Computed values

PdZnLa2O6 in P21/c, Zn-on-La antisite defect, reservoirs: phases into which the host would decompose
functional: r2SCAN with HSE06 band edges
formation energy at the VBM for charge state +1: 3.05 eV
formation energy at the VBM for charge state 0: 3.26 eV
formation energy at the VBM for charge state -1: 3.71 eV